Computed values

[SevenNet-l3i5 (machine-learned potential)] Ga5Al3As4Sb4 (Cm): volume of the unit cell = 856.0 Å³, number of formula units Z = 2
[PBEsol] Hf3Ti3C2N3 (Cm, monoclinic): cell volume V (22 atoms) = 257.2 Å³
[r2SCAN] MgCdPt2O6 (R3, rhombohedral): unit cell volume (hexagonal axes) = 346.2 Å³, number of formula units Z = 3, volume per atom = 11.54 Å³
[PBEsol] Ga5PAs3Sb (R3m, rhombohedral): cell volume V (hexagonal axes, 30 atoms) = 698.1 Å³